Simulation summary

At the PBEsol+DMFT level, Hf3MoN (Pm-3m) shows an electronic specific heat coefficient C_el/T of 6.450 mJ/(mol K²).
At the r2SCAN level, GaFe2Si (P4/mmm, #123) shows an energy above the ground-state hull of 141 meV atom⁻¹, an E_coh of 4.27 eV/atom, a D(E_F) of 0.71 per eV per atom, an unrenormalized Sommerfeld coefficient γ_0 of 6.72 mJ/(mol K²) and a theoretical density of 8.00 g/cm^3.